- CsIrS2 (space group P63/mmc): LDA mean electron mass 0.37 electron masses